formula	symmetry	functional	result
AlNbO3	P-6m2	r2SCAN, quasi-harmonic to first order	αV/3 at room temperature (r2SCAN) 4.9 ppm/°C; constant-volume thermal pressure coefficient at room temperature from the r2SCAN functional 3.59 MPa/K
Al2FeU	Cmcm	r2SCAN, quasi-harmonic to first order	αV/3 at room temperature (r2SCAN) 10.95 ppm/°C; average linear thermal expansion coefficient from 300 to 1000 K calculated with r2SCAN 11.7 ppm/°C; r2SCAN Grüneisen parameter γ at room temperature 1.46; constant-volume thermal pressure coefficient at room temperature from the r2SCAN functional 3.28 MPa/K
CaRb6F8	Fm-3m	r2SCAN, quasi-harmonic to first order	αV/3 at room temperature (r2SCAN) 28.1 ppm/°C; r2SCAN Grüneisen parameter γ at room temperature 1.38; constant-volume thermal pressure coefficient at room temperature from the r2SCAN functional 2.33 MPa/K
Nb3Te4	P63/m	r2SCAN, quasi-harmonic to first order	αV/3 at room temperature (r2SCAN) 10.2 ppm/°C; average linear thermal expansion coefficient from 300 to 1000 K calculated with r2SCAN 10.5 ppm/°C; r2SCAN Grüneisen parameter γ at room temperature 1.19; constant-volume thermal pressure coefficient at room temperature from the r2SCAN functional 1.79 MPa/K
Mn2MoVSi2	P-62m	r2SCAN, quasi-harmonic to first order	αV/3 at room temperature (r2SCAN) 8.7 ppm/°C; average linear thermal expansion coefficient from 300 to 1000 K calculated with r2SCAN 9.6 ppm/°C; r2SCAN Grüneisen parameter γ at room temperature 1.52; constant-volume thermal pressure coefficient at room temperature from the r2SCAN functional 4.20 MPa/K
Al3WTiHf2	P6mm	r2SCAN, quasi-harmonic to first order	αV/3 at room temperature (r2SCAN) 7.7 ppm/°C; average linear thermal expansion coefficient from 300 to 1000 K calculated with r2SCAN 8.4 ppm/°C; r2SCAN Grüneisen parameter γ at room temperature 1.51; constant-volume thermal pressure coefficient at room temperature from the r2SCAN functional 3.36 MPa/K